DFT results

Within r²SCAN+rVV10, As2InK2Sr (Pmc2_1) is found to have a real part ε1 of the complex permittivity for 633 nm light of 9.5 and an imaginary part of the dielectric function at 633 nm of 4.2.
Pt3Zr2 (Cmcm) was studied in DFT-r2SCAN, where its real part ε1 of the complex permittivity for 633 nm light equals 7.4 and its imaginary part of the dielectric function at 633 nm equals 11.
Within DFT-r2SCAN, BaCd2F7 (I4/mmm) is found to have a real part ε1 of the complex permittivity for 633 nm light of 1.3 and an imaginary part of the dielectric function at 633 nm of 0.31.
Within DFT-r2SCAN, ScAg4 (I4/m) is found to have a real part ε1 of the complex permittivity for 633 nm light of -5.0 and an imaginary part of the dielectric function at 633 nm of 20.
TaTe2 (Pnma) was studied in r²SCAN+rVV10, where its real part ε1 of the complex permittivity for 633 nm light equals 5.1 and its imaginary part of the dielectric function at 633 nm equals 9.4.
Within DFT-r2SCAN, Ag2CuLa8 (C2/m) is found to have a real part ε1 of the complex permittivity for 633 nm light of -14 and an imaginary part of the dielectric function at 633 nm of 22.
PtAuBi (F-43m) was studied in DFT-r2SCAN, where its real part ε1 of the complex permittivity for 633 nm light equals -0.35 and its imaginary part of the dielectric function at 633 nm equals 16.
Within DFT-r2SCAN, Ba2In6MgNi (R-3m) is found to have a real part ε1 of the complex permittivity for 633 nm light of -14 and an imaginary part of the dielectric function at 633 nm of 24.